Calculated properties

Task: estimate the HSE06 result for GePtTe₄ (space group C2/m).
Answer: calculated band gap with spin-orbit coupling 0.00 eV